crystal	symmetry	method	result
Ba2AlBiSb	Pmmn	r²SCAN+rVV10	N(EF) including spin-orbit coupling 0.31 per eV per atom
Zr₅SiSb₂	I4/mcm	r2SCAN meta-GGA	N(EF) including spin-orbit coupling 0.59 per eV per atom
ZrPd₄Sb	Cmmm	r2SCAN meta-GGA	N(EF) including spin-orbit coupling 0.37 per eV per atom
Au₃Zn (R2)	-	r2SCAN meta-GGA	N(EF) including spin-orbit coupling 0.20 per eV per atom
Pt₅Ag₇	Pm	r2SCAN meta-GGA	N(EF) including spin-orbit coupling 0.42 per eV per atom
Y3RhSn3Ge2	P-62m	r2SCAN meta-GGA	N(EF) including spin-orbit coupling 0.66 per eV per atom
SrLaAu	Cmcm	r2SCAN meta-GGA	N(EF) including spin-orbit coupling 0.91 per eV per atom
YAlTe₂	Pm	r²SCAN+rVV10	N(EF) including spin-orbit coupling 0.001 per eV per atom
NbCoIrGa	I4̄m2	r2SCAN meta-GGA	N(EF) including spin-orbit coupling 0.24 per eV per atom
ordered Sc₇Hf₀.₅Ti₀.₅	Amm2	r2SCAN meta-GGA	N(EF) including spin-orbit coupling 0.90 per eV per atom; cohesive energy with SOC 4.15 eV atom⁻¹
V₆FeIr	Amm2	r2SCAN meta-GGA	N(EF) including spin-orbit coupling 0.60 per eV per atom; cohesive energy with SOC 5.12 eV atom⁻¹
Ba₂Pt₃CuZn₄	P4̄m2	r2SCAN meta-GGA	N(EF) including spin-orbit coupling 0.37 per eV per atom
CoTe₂I	C2/m	r²SCAN+rVV10	N(EF) including spin-orbit coupling 0.61 per eV per atom
MgHfSb	P4/nmm	r2SCAN meta-GGA	N(EF) including spin-orbit coupling 0.24 per eV per atom
Ca₅Au₁₂Al₂	C2/m	r2SCAN meta-GGA	N(EF) including spin-orbit coupling 0.35 per eV per atom
Y2Ni4IrAs3	P-4m2	r2SCAN meta-GGA	N(EF) including spin-orbit coupling 0.79 per eV per atom